r²SCAN with HSE06 band edges gives Ru3Be on an amorphous SiO2 substrate (remark: a learned potential made the glass; doubtful) a p-SBH of 4.85 eV.